{"formula": "HZO", "sg": "I4̄m2, no. 119", "xc": "RPBE", "unit-cell volume [Å³]": 175.6, "number of atoms in the cell": 12, "volume per atom [Å³]": 14.64}
{"formula": "AuGaSe2", "sg": "P42/m", "xc": "GGA-PBEsol", "conventional cell volume [Å³]": 233.3, "number of atoms in the cell": 8}
{"formula": "Sc2Ni6B", "sg": "Fm-3m", "xc": "LDA", "volume of the unit cell (36 atoms) [Å³]": 404.1}
{"formula": "LuB", "sg": "R-3m", "xc": "GGA-PBE", "volume of the unit cell (hexagonal axes) [Å³]": 186.8, "number of atoms in the cell": 12, "volume per atom [Å³]": 15.57}
{"formula": "Be₂AsN₃", "sg": "Cmc2₁, no. 36", "xc": "r²SCAN", "volume of the unit cell [Å³]": 207.1, "number of atoms in the cell": 24, "volume per atom [Å³]": 8.630}
{"formula": "RbSe₃Br", "sg": "R3m, no. 160", "xc": "r²SCAN", "unit cell volume (hexagonal axes) [Å³]": 549.1, "number of formula units Z": 3}
{"formula": "In2C3P6", "sg": "Cmmm", "xc": "GGA-PBEsol", "remark": "doubtful: it relaxed to a cell whose proportions differ from the given one's by over 8%", "cell volume [Å³]": 429.2, "number of atoms in the cell": 22, "volume per atom [Å³]": 19.51}
{"formula": "Ni₄La₃P₄", "sg": "Immm, no. 71", "xc": "r²SCAN", "volume of the conventional unit cell [Å³]": 380.6, "number of formula units Z": 2, "volume per atom [Å³]": 17.30}
{"formula": "Al6B", "sg": "P-3m1", "xc": "r²SCAN", "volume of the conventional unit cell (7 atoms) [Å³]": 103.5}
{"formula": "CrAgSrF₆", "sg": "P3̄1c, no. 163", "xc": "PBE+U", "volume of the conventional unit cell [Å³]": 292.1, "number of atoms in the cell": 18, "volume per atom [Å³]": 16.23}
{"formula": "PuCs₂O₄", "sg": "I4/mmm, no. 139", "xc": "r²SCAN", "unit cell volume [Å³]": 285.3, "number of formula units Z": 2}
{"formula": "diamond cubic Si", "sg": "Fd-3m", "xc": "Tersoff (force field)", "unit-cell volume [Å³]": 160.3, "number of atoms in the cell": 8, "volume per atom [Å³]": 20.04}